Formula; Symmetry; Case; Method; Remark; Result
LaCoSeO6; P312; (11-20) surface, ending in O over O and O; r2SCAN+U; -; perpendicular relaxation of the outermost oxygen atoms away from the slab's central plane -0.31 Å
MgP2; P4_32_12, tetragonal; -; r2SCAN; -; "ordinary index of refraction no (E ⊥ c) 2.685; n (E ∥ c) 2.492"
Sb in place of Ge or Si at the interface of SiO2 on Si0.75Ge0.25(001); -; 1.66×10¹⁴ per cm²; HSE06; "energies inside the oxide are probably several eV too high; an idealized interface; this method failed its lab check"; "E(Ge site, bulk Si0.75Ge0.25) − E(main interface site) -0.15 eV; relative energy ΔE at the substitutional Ge site in the third atomic layer of Si0.75Ge0.25 (main interface site taken as zero) 0.00 eV; E(Si site, bulk SiO2) − E(main interface site) 5.30 eV"
YAg2ScO4; P-3m1; electrons; HSE06+SOC; -; "thermoelectric power at room temperature and a carrier density of 1e+18 cm⁻³ -448 μV/K; thermoelectric power at room temperature and a carrier density of 1e+19 cm⁻³ -254 μV/K; thermoelectric power at room temperature and a carrier density of 1e+20 cm⁻³ -95 μV/K"
MgPdO3; P-31c, trigonal; -; r2SCAN+rVV10; -; volume 10.5 A^3/atom
half-Heusler LuNiBi; F-43m, cubic; mobile electrons; r2SCAN+SOC; The undoped crystal's own electrons and holes change the coefficient by 10 μV/K or more up to 10¹⁹ per cm³ at 300 K, up to 10²⁰ at 600 K and up to 10²⁰ at 900 K, and the second set's often at heavier doping and lower temperature too. Those values hang on the gap, and on giving electrons and holes the same relaxation time. HSE06 gives these bands a gap of 0.09 eV; "peak thermoelectric power factor per relaxation time at room temperature 23 ×10¹⁰ W/(m K² s); peak thermoelectric power factor per relaxation time at 600 K 56 ×10¹⁰ W/(m K² s); peak thermoelectric power factor per relaxation time at 900 K 94 ×10¹⁰ W/(m K² s)"
Sc6CuGa5; Cmmm, orthorhombic; -; r2SCAN; -; "scandium 3d density of states at the Fermi energy per eV per scandium atom 0.82; copper 3d density of states at the Fermi energy per eV per copper atom 0.17; gallium 4s density of states at the Fermi energy per eV per gallium atom 0.022; gallium 4p density of states at the Fermi energy per eV per gallium atom 0.16"
Sr2PdAgN; P4/mmm, tetragonal; -; r2SCAN; -; "intraband plasma frequency 2.92 eV; Fermi-surface rms average of vF 4.64 ×10⁵ m/s; ρλ 29.0 ×10⁻¹⁶ Ω m²; lowest Drude plasma frequency 2.37 eV; largest principal plasma frequency 3.78 eV; resistivity × MFP along the best axis 18.2 ×10⁻¹⁶ Ω m²"